Computed values

According to r2SCAN meta-GGA, monoclinic Nb₂S in C2/m, #12 has a conventional cell volume (24 atoms) of 423.9 Å³.